Computed values

rev-vdW-DF2 run on Sc2BiGaO in P4/mmm (remark: doubtful: it includes the strain energy of another functional's geometry) finished: energy of mixing from Sc3GaO and Bi3GaO in the Pm-3m structure = 37.92 meV/atom